{"formula": "rhombohedral InB2N3", "sg": "R-3c", "xc": "rev-vdW-DF2", "cell volume V (hexagonal axes, 36 atoms) [Å³]": 399.0}
{"formula": "tetragonal Cu4STe3", "sg": "P4mm", "xc": "rev-vdW-DF2", "cell volume V [Å³]": 166.8, "number of atoms in the cell": 8, "volume per atom [Å³]": 20.86}